Simulation summary

At the HISS level, hcp Al shows a cell volume of 32.48 Å³, a number of atoms in the cell of 2 and a volume per atom of 16.24 Å³. According to r²SCAN, CsCl-type AuLi has a volume of the unit cell of 29.60 Å³ and a number of formula units Z of 1. At the SevenNet-l3i5 (machine-learned potential) level, NbO$_{6}$ScSr$_{2}$ [P4/mbm] shows a unit cell volume (Z = 2) of 272.9 Å³. At the MACE-MPA-0 (machine-learned potential) level, Lu2SiGeS2 [P-4m2] shows a unit cell volume of 113.6 Å³ and a number of formula units Z of 1. At the MACE-MPA-0 (machine-learned potential) level, AlCoIrTi [Pmmm] shows a cell volume (Z = 1) of 54.18 Å³. According to PET-MAD-S 1.6 (machine-learned potential), In$_{2}$MgN$_{6}$Si$_{2}$Zn [P1] has a volume of the conventional unit cell (12 atoms) of 143.5 Å³. At the r²SCAN level, IrO$_{5}$Y [C2/c] shows a cell volume V (28 atoms) of 388.4 Å³ and a volume per atom of 13.87 Å³. According to OFR2, As$_{2}$W [C2/m] has a unit cell volume (Z = 4) of 202.5 Å³. According to r2SCAN+rVV10, Mg2Sc2Se5 [C2/m] has a unit cell volume of 3241 Å³ and a number of formula units Z of 16. According to GGA-PBE, NiHf2N2 [I4/mmm] has a volume of the conventional unit cell of 119.0 Å³, a number of formula units Z of 2 and a volume per atom of 11.90 Å³. At the r²SCAN level, CaZn2Si2 [I4/mmm] shows a volume of the conventional unit cell (10 atoms) of 178.8 Å³ and a volume per atom of 17.88 Å³. At the PET-OMAD-S (machine-learned potential) level, In$_{3}$PbRu$_{2}$ [Fmmm] shows a volume of the conventional unit cell of 513.1 Å³ and a number of atoms in the cell of 24. At the r²SCAN level, KNOSi [Cmce] shows a volume of the unit cell (32 atoms) of 478.1 Å³. At the rMS-RPBEl level, Mg$_{3}$O$_{4}$Zn [P4/mmm] shows a volume of the conventional unit cell of 78.34 Å³ and a number of formula units Z of 1. At the LDA level, AgW [Cmmm] shows a unit-cell volume (Z = 2) of 62.42 Å³. At the r2SCAN+rVV10 level, Th6Mn23-type Fe$_{23}$Lu$_{6}$ shows a cell volume of 1679 Å³ and a number of atoms in the cell of 116.